Calculated properties

HSE06 predicts that KAgHoCl5 (C2/c) (remark: 4f levels left out) has a calculated VBM–CBM gap of 5.03 eV. r2SCAN+rVV10 predicts that BiTeTl₃ (P2₁/m, no. 11) has a position of the reflectivity dip of 660 nm and a reflectance at the local minimum of the reflection spectrum of 52 %. r2SCAN+D3(BJ)-ATM gives ORb₆Te₂ (P3̄m1, no. 164) (on the lattice of Cs6OTe2) an ε∞ (isotropic average) of 3.638 and a n∞ (orientational average) of 1.907. BEEF-vdW gives C₄GeHfTi₂ (P3m1, no. 156) (on the lattice of HfTi2SiC4) a calculated Eg^dir of 0.979 eV. r2SCAN gives ordered Sr₀.₂₅Ca₀.₇₅S (Cmmm, no. 65) a volume per atom of 24.2 Å^3/atom. r2SCAN+U and HSE06 gives Ca₄CoO₁₄Si₄Zn (P4̄, no. 81) a largest ωLO among the polar modes of 1091 cm-1. r2SCAN+rVV10 gives LuTe₃ (Cmcm, no. 63) a Lu 5d orbital occupancy per atom of 2.1, a Lu 4f orbital occupancy per atom of 14, a Lu 4f-band center vs. EF (occupied states) of -5.40 eV, a Te 5s orbital occupancy per atom of 1.8, a Te 5s-band center vs. EF (occupied states) of -11.28 eV and a Te 5p orbital occupancy per atom of 4.2. r2SCAN with HSE06 band edges predicts that phosphorus in an interstitial position in Al₇BN₈ (Cm, no. 8) has a (+1/0) level relative to the valence band maximum of 3.04 eV, a (+1/0) level's depth below the conduction band minimum of 2.05 eV, a (0/-1) level relative to the valence band maximum of 3.34 eV, a (0/-1) level's depth below the conduction band minimum of 1.74 eV, a (-1/-3) level relative to the valence band maximum of 4.22 eV and a (-1/-3) level's depth below the conduction band minimum of 0.86 eV. PBEsol gives BrCl₃Se₂Sr₄ (Cm, no. 8) a static k value of 8.1. r2SCAN predicts that the PdRh₈(100) surface (I4/mmm, no. 139) has a surface energy of 2.48 J/m². PBEsol predicts that RhPt3Bi8 (P2/m) has an electrical resistivity due to phonon scattering at 300 K along the least resistive direction of 17.85 micro-ohm cm, a resistivity anisotropy ρ_max/ρ_min of 1.37, an electron-phonon resistivity at 77 K in the Ziman approximation of 4.16 micro-ohm cm, a temperature coefficient of the phonon-limited resistivity at 300 K of 0.344 % per K, a Drude scattering time τ at 300 K of 14.1 fs and a PBEsol plasma energy of 4.20 eV. a photovoltaic cell's simulation (drift-diffusion, with HSE06's gap and AMSET on r2SCAN's bands) gives CuInMg₂Se₄ (I4̄2m, no. 121) (light: 638, lifetime: 1, gap: HSE06, bands: semilocal) a laser power converter efficiency at a wavelength of 638 nm of 51.8 %, an open-circuit photovoltage under laser excitation at 638 nm of 1.38 V, a short-circuit current per unit incident power under 638 nm laser illumination of 490 mA/W and a fill factor under 638 nm laser illumination of 76 %. r2SCAN with HSE06's shift gives amorphous As11Se89 (remark: a learned potential made the glass) a refractive index at 1550 nm of 2.704. r2SCAN predicts that LiS₂Sm (R3̄m, no. 166) has a lithium electric field gradient (Vzz) of 0.027 ×10²¹ V/m², an electric field gradient asymmetry η at the lithium nucleus of 0.00, an unsigned quadrupole coupling constant (QCC) of Li of 0.026 MHz, a highest zero-field quadrupole resonance frequency of the Li nuclei of 0.013 MHz, a sulfur electric field gradient (Vzz) of -0.33 ×10²¹ V/m² and an electric field gradient asymmetry η at the sulfur nucleus of 0.00. r2SCAN with HSE06 band edges gives Tl on Pb's site in Pb2B2O5 (P1) (site 1a at 0.57 0.95 0.86) an unpaired-spin count for q = +1 of 0.00, an unpaired-spin count for q = 0 of 1 and an unpaired-spin count for q = -1 of 0.00. r2SCAN predicts that C₂SeY₂ (C2/c, no. 15) has a density of states at the Fermi energy of 0.25 per eV per atom. r2SCAN+rVV10 with HSE06 band edges predicts that Fm-3m Mg2Si(111) on P63/mmc BaAgP(0001) has a ΔEv (Mg₂Si relative to BaAgP) of -0.40 eV and a ΔEc (Mg₂Si relative to BaAgP) of -0.60 eV. r2SCAN predicts that AlBaO₆Ru (P312, no. 149) has an O 2p orbital occupancy per atom of 4.9 and an O 2p-band center vs. VBM (occupied states) of -2.76 eV. r2SCAN with HSE06 band edges gives a beryllium atom occupying a boron lattice site in B₂O₄Pd (I4̄2d, no. 122) (site 8d at 1.0 0.25 0.12, in the growth that favours it most) (remark: further charges may be stable) an energy of formation for net charge 0 with the electron chemical potential at the VBM of 1.58 eV and an energy of formation for net charge -1 with the electron chemical potential at the VBM of 2.42 eV. r2SCAN predicts that S₃SeSiZn₂ (P1, no. 1) has a lowest q = 0 optical phonon frequency ν_opt (minus sign if imaginary) of 93.52 cm-1. r2SCAN+rVV10 gives LaTe₄Y₃ (Cmmm, no. 65) an ε″ (interband, 0.5 eV) of 5.8, an ε″ (interband, 0.75 eV) of 2.8, an ε″ (interband, 1 eV) of 2.2, an ε″ (interband, 1.25 eV) of 2.3, an ε″ (interband, 1.5 eV) of 2.6 and an ε″ (interband, 2 eV) of 3.0. HSE06+D3 gives AsGaIn₂S₃ (P3m1, no. 156) a calculated VBM–CBM gap of 1.60 eV. r2SCAN predicts that defect chalcopyrite Ga₂S₄Zn (I4̄, no. 82) (at 300 K) has a lattice thermal conductivity κL in the a direction of 14 W/mK, a lattice thermal conductivity κl in the b direction of 14 W/mK and a κ_lat (c axis) of 18 W/mK. r2SCAN+rVV10 with HSE06 band edges predicts that La on Hg's site in HgCd3Cl8 (R-3m) (in equilibrium with the phases into which the crystal would decompose) has a ΔHf (EF = E_VBM + Eg/2) of 0.88 eV. r2SCAN predicts that Sr2LaPtO6 (P21/c) (at 600 K) has a median phonon mean free path for heat conduction of 8.6 nm, a median vg (heat carriers) of 2.5 km s⁻¹ and a median lifetime of heat-carrying phonons of 2.9 ps. LDA predicts that Co₄Fe₄HfIn₄Zr₃ (P4̄3m, no. 215) (remark: doubtful: it includes the strain energy of another functional's geometry) has a ΔHf of -0.27 eV atom⁻¹. r2SCAN predicts that LiPt₄Si₃Sr₂ (P4̄m2, no. 115) has a Fermi-level DOS including spin-orbit effects of 0.52 per eV per atom. r2SCAN predicts that half-Heusler BiNiSc has a shear modulus μ of 61 GPa and a tensile modulus of 152 GPa. PET-OMAD-S+D3(BJ) (machine-learned potential) predicts that half-Heusler AsHfRh has a lowest q = 0 optical phonon frequency ν_opt (minus sign if imaginary) of 182.3 cm-1. MACE-MPA-0 (machine-learned potential) gives Al₅AsP₃Sb (R3m, no. 160) (on the lattice of Ga5P3AsSb) a lowest q = 0 optical phonon frequency ν_opt (minus sign if imaginary) of 50.83 cm-1. r2SCAN gives the IrO₄Ru(010) surface (Cmmm, no. 65) (6.3 Å film) a work function φ of 6.09 eV. r2SCAN predicts that BaO₃Zn₂ (Immm, no. 71) has a κL along the highest-κ direction at 300 K (r2SCAN, BTE) of 4.30 W/mK.